DFT results

BEEF-vdW predicts that N substituting for C (next to 6 Hf) in Hf2Ta4C5 in C2/m (1 in 15) (remark: doubtful: it includes the strain energy of another functional's geometry) has a substitution energy of -1.36 eV.
PBEsol gives Al substituting for In in Ti4AuInC2 in P-6m2 (1 in 4) a substitution energy of -0.04 eV.
PET-OMat-S (machine-learned potential) predicts that Mg substituting for Zn in Ba1 Sr2 Zn1 in C2/m (1 in 8) has a substitution energy of 0.43 eV.
r2SCAN gives Ti substituting for W in Al12 W1 in Im-3 (1 in 4) a substitution energy of 0.39 eV.
PBEsol gives Cl substituting for Te (site 3 of 4) in Cd3 Hg3 S2 Te4 in Pm (1 in 8) a substitution energy of -0.43 eV.
r2SCAN gives Sr substituting for Ba in Al1 Ba1 Ca1 Pt1 in R3m (1 in 7) a substitution energy of -0.15 eV.
r2SCAN gives Hf substituting for Ti (3-fold site) in Ti2WC2 in R3m (1 in 14) a substitution energy of 0.24 eV.
mBEEF predicts that Si substituting for In in Ga3 In1 P3 Sb1 in Pm (1 in 4) (remark: doubtful: it includes the strain energy of another functional's geometry) has a substitution energy of 0.72 eV.